Computed values

1. CLi₂S₃ [C2/m, no. 12]: SevenNet-0 (machine-learned potential) unit-cell volume 445.3 Å³, number of formula units Z 4
2. zinc-blende CdSe [F-43m]: PBE+U unit-cell volume (Z = 4) 238.5 Å³